Simulation summary

Na3MnRh3S8 (R-3m) by HSE06 => calculated least direct gap 1.34 eV
monoclinic Li2S3Ti (C2/m, monoclinic) by HSE06 => calculated least direct gap 1.77 eV, calculated band gap with spin-orbit coupling 1.61 eV